Calculations on orthorhombic Cr₈P₅ in Amm2, orthorhombic with r2SCAN yield a calculated bandgap of 0.00 eV.
With r2SCAN, we obtain for cubic AlAgYCa in F4̄3m, cubic a Ca 3d PDOS at E_F (states/eV/Ca atom) of 0.38, an Y 4d PDOS at E_F (states/eV/Y atom) of 0.81, an Ag 4d PDOS at E_F (states/eV/Ag atom) of 0.077 and an Al 3p PDOS at E_F (states/eV/Al atom) of 0.77.
Calculations on orthorhombic PdCo₄Mn₃ in Amm2, orthorhombic with r2SCAN yield a largest local moment of 3.59 μB, a magnetization of 2.16 T, a magnitude of the spin polarization at the Fermi level of 14 % and an energy of the lowest non-ferromagnetic order relative to the ferromagnetic state of 85 meV per magnetic atom.
With r2SCAN shifted to the HSE06 gap, we obtain for triclinic Cu₂MgP₂O₈ in P1, triclinic a direct absorption edge (α = 1 μm⁻¹) of 3.98 eV, a calculated absorption edge offset above E_g of 0.03 eV, a direct absorption edge (α = 10 μm⁻¹) of 4.28 eV, a linear absorption coefficient (direct transitions, 589 nm) of 0.00 per μm and a maximum theoretical PV efficiency for a 0.5-micrometer-thick absorber (direct absorption only) of 0.0 %.
With r2SCAN, we obtain for orthorhombic Sn₄Ag₄Nd₃ in Immm, orthorhombic a C44 of 37.7 GPa, a C55 of 39.7 GPa and a C66 of 58.1 GPa.
With r2SCAN+rVV10 with HSE06 band edges, we obtain for a NbAu₂(112̄0) (P6/mmm) contact to ZrOS(110) (P2₁3) (remark: this method failed a lab check: a barrier's change between two metals on one substrate) an n-type Schottky barrier of 0.92 eV and a p-type Schottky barrier of 2.56 eV.
Calculations on hexagonal CaTlP₃O₉ in P6̄c2, hexagonal with r2SCAN shifted to the HSE06 gap yield an index of refraction at 589 nm for light polarized perpendicular to the c-axis of 1.64 and a n (E ∥ c, λ = 589 nm) of 1.67.
Calculations on tetragonal Ni₄Ca₃Ge₄N₃ in I4/mmm, tetragonal with r2SCAN yield a formation energy E_f of the most favorable swap defect between two different elements of 2.09 eV.
Calculations on hexagonal Al₅NiSc₃ in P6̄2m, hexagonal with r2SCAN yield a R at λ = 450 nm of 47 %, a R at λ = 550 nm of 54 %, a R at λ = 633 nm of 57 % and a R at λ = 650 nm of 57 %.
Calculations on Ti3Se4 in C2/m with r2SCAN yield a highest spin moment in any atom-centred sphere of 0.77 μB.
Calculations on monoclinic VBrCl₃ in P2₁/m, monoclinic with r2SCAN+U+rVV10 shifted to the HSE06 gap yield a calculated absorption edge offset above E_g of 0.96 eV, a direct absorption edge (α = 10 μm⁻¹) of 3.57 eV, a linear absorption coefficient (direct transitions, 589 nm) of 0.11 per μm and a maximum theoretical PV efficiency for a 0.5-micrometer-thick absorber (direct absorption only) of 4.2 %.
With PBEsol, we obtain for Mn5Mo2 in I4/mmm (remark: doubtful) a magnetic moment of 0.75 μB per atom.
Calculations on monoclinic CoCu₃Fr₂F₁₂ in C2/m, monoclinic with r2SCAN+U yield a Cu 3d PDOS at E_F (states/eV/Cu atom) of 0.25, a Co 3d PDOS at E_F (states/eV/Co atom) of 0.003 and a F 2p PDOS at E_F (states/eV/F atom) of 0.029.
With rMS-RPBEl, we obtain for Ir5CuAl4 in P4/mmm (-1% biaxial strain in the (001) plane) a calculated bandgap of 0.00 eV.
With r2SCAN, we obtain for Sc2ZrAl2 in Cmcm a C11 of 111 GPa, a C12 of 66.5 GPa, a C13 of 75.7 GPa, a C22 of 169 GPa, a C23 of 24.9 GPa and a C33 of 152 GPa.
Calculations on rhombohedral Bi₄Te₂Se in R3̄m, rhombohedral with r2SCAN+D4 yield a G of 18 GPa and a Young's modulus of 46 GPa.
Calculations on monoclinic Pu₂PaRb₃Se₆ in C2/m, monoclinic with r2SCAN+rVV10 yield a spin polarization of the current of 100 %.
With HSE06, we obtain for MnP-type IrSi in Pnma, orthorhombic a calculated bandgap of 0.00 eV.
With r2SCAN, we obtain for monoclinic NaH₂PO₄ in P2₁/c, monoclinic a G of 20.2 GPa, a Young's modulus of 51.2 GPa, a Poisson's ratio (μ) of 0.27, a calculated density of 2.40 g cm⁻³, a bulk modulus (K) of 33.3 GPa and a universal anisotropy index (5G_V/G_R + K_V/K_R − 6) of 0.85. In the lab, it shows a density of 2.36 g/cm³.
Calculations on rhombohedral NiBa₂TeO₆ in R3̄m, rhombohedral with r2SCAN+U yield a valence-band separation E_v1 − E_v2 within the VBM spin channel of 0.06 eV.
Calculations on triclinic Sn₂Ge₂O₇ in P1̄, triclinic with r2SCAN+rVV10 yield a volume per atom of 13.4 Å3/atom.
With r2SCAN+U, we obtain for monoclinic Ni₃AgBa₂F₁₂ in C2/m, monoclinic a calculated density of 5.12 g cm⁻³.
With PBEsol, we obtain for KNa2P in Fm-3m a directionally averaged hole effective mass (harmonic mean) of 0.309 m_0, a G_VRH of 15.18 GPa, a Young's modulus (Voigt–Reuss–Hill average) of 37.96 GPa, an elastic tensor component C11 of 42.01 GPa and an elastic tensor component C12 of 17.04 GPa.
Calculations on cubic TmKCs₂F₆ in Fm3̄m, cubic with r2SCAN yield a closest Tm–F contact distance of 2.12 angstrom, a closest K–F contact distance of 2.56 angstrom and a closest Cs–F contact distance of 3.32 angstrom.
Calculations on orthorhombic Ga₃AuPd in Immm, orthorhombic with r2SCAN yield an unscreened plasma energy of the conduction electrons of 5.89 eV, a minimum unscreened ħω_p over polarizations of 4.79 eV, a lowest plasmon excitation energy of 14.50 eV, a plasmonic figure of merit −ε′/ε″ at 633 nm of 0.60, a fraction of incident sunlight absorbed by an opaque specimen of 26 % and a T_lum (film thickness 10 nm) of 17 %.
With r2SCAN, we obtain for tetragonal MoV₂Ta in P4/mmm, tetragonal a worst-axis ρ_0λ of 9.31 ×10⁻¹⁶ Ω m².
Calculations on tetragonal Au₂ScO₄ in I4₁/a, tetragonal with MACE-MPA-0 (machine-learned potential) yield a G_VRH of 41.32 GPa, a Young's modulus (Voigt–Reuss–Hill average) of 112.4 GPa, an elastic tensor component C11 of 220.4 GPa, an elastic tensor component C12 of 114.3 GPa, an elastic tensor component C13 of 89.10 GPa and an elastic tensor component C33 of 192.6 GPa.
With r2SCAN+U and HSE06, we obtain for triclinic SnMnLaSrO₆ in P1, triclinic (remark: signs depend on the cell's orientation) a piezoelectric strain coefficient d31 of 0.7 pC/N, a piezoelectric strain coefficient d32 of -0.4 pC/N, a piezoelectric strain coefficient d33 of -0.2 pC/N, a piezoelectric strain coefficient d34 of -0.2 pC/N, a piezoelectric strain coefficient d35 of 1.5 pC/N and a piezoelectric strain coefficient d36 of 0.1 pC/N.
Calculations on the (112̄0) rhombohedral PdRh₂Ru surface in R3̄m, rhombohedral (5.4-Å-thick slab) with r2SCAN yield a N(E) within ~0.2 eV of E_F of 1.448 states/eV per atom.
With r2SCAN, we obtain for trigonal PdSrAsO₆ in P312, trigonal an As NQCC (absolute value) of 14.1 MHz, a highest nuclear quadrupole resonance frequency of arsenic of 7.07 MHz, a principal EFG component V_zz at the O site of -9.81 ×10²¹ V/m², a (V_xx − V_yy)/V_zz at the O site of 0.92, an O NQCC (absolute value) of 6.07 MHz and a highest nuclear quadrupole resonance frequency of oxygen of 1.63 MHz.
Calculations on Al on the Mg site (AlMg) in cubic ZnMg₃Se₄ in P4̄3m, cubic with r2SCAN+rVV10 with HSE06 band edges yield an E(+/0) - E_VBM of 3.20 eV and an E_CBM - E(+/0) of 0.05 eV.
With MACE-MPA-0 (machine-learned potential), we obtain for Ge4O2SBr2 in C2/m a lowest zone-center optical phonon frequency (negative if imaginary) of -103.3 1/cm.